First-principles data

| Compound | Symmetry | Method | Energy above hull [meV/atom] | Cohesive energy [eV/atom] | Density [g/cm³] | Formation energy with spin-orbit coupling [eV/atom] |
|---|---|---|---|---|---|---|
| orthorhombic ScTeI | Pmmn | r²SCAN+rVV10 | 5 | 4.16 | 4.93 | -1.421 |